{"compound": "CdGaON", "space_group": "Pca21", "method": "r2SCAN", "magnetic moment [μB per formula unit]": 0.00}
{"compound": "orthorhombic intermetallic MnFe₃Co₂Ni₂", "space_group": "#69", "method": "PBE", "remark": "another spin order may be lower", "magnetic moment [μB per formula unit]": 16.39}
{"compound": "BiZrSbS5", "space_group": "Cm", "method": "r2SCAN+rVV10", "magnetic moment [μB per formula unit]": 0.00}
{"compound": "AcMnTeO6", "space_group": "P312", "method": "PBEsol", "remark": "another spin order may be lower", "magnetic moment [μB per formula unit]": 2.00}
{"compound": "GeSi7", "space_group": "R-3m", "method": "HSE06", "magnetic moment [μB per formula unit]": 0.00}
{"compound": "orthorhombic cadmium manganese telluride CdMnTe₂", "space_group": "#25", "method": "AK13", "remark": "not the ground state", "magnetic moment [μB per formula unit]": 5.0}
{"compound": "Zr5Si2As2", "space_group": "Cmce", "method": "r2SCAN", "magnetic moment [μB per formula unit]": 0.00}
{"compound": "hexagonal intermetallic RaBaPt₂", "space_group": "#187", "method": "r2SCAN", "magnetic moment [μB per formula unit]": 0.00}
{"compound": "trigonal CaMnO₈STe", "space_group": "#156", "method": "r2SCAN", "remark": "another spin order may be lower", "magnetic moment [μB per formula unit]": 5.00}
{"compound": "hexagonal lanthanum zinc silicide La₂Zn₆Si₃", "space_group": "#189", "method": "r2SCAN", "magnetic moment [μB per formula unit]": 0.00}
{"compound": "trigonal zinc hafnium nitride ZnHfN₂", "space_group": "#156", "method": "r2SCANh", "magnetic moment [μB per formula unit]": 0.00}
{"compound": "triclinic strontium titanium fluoride SrTi₂F₁₁", "space_group": "#2", "method": "r2SCAN", "magnetic moment [μB per formula unit]": 0.00}